Simulation summary

TiCrN [P4/nmm, No. 129] by r²SCAN -> conventional cell volume (Z = 2) 61.67 Å³
Hg3ZnS3Se [P3m1] by MACE-MPA-0 (machine-learned potential) -> unit cell volume 208.9 Å³, number of formula units Z 1, volume per atom 26.12 Å³
InAlB₂Sb₄ [Pmm2, No. 25] by HSE06 -> unit cell volume (8 atoms) 195.4 Å³
SrFe₃NiB [P6/mmm, No. 191] by GGA-PBE -> unit cell volume (12 atoms) 166.2 Å³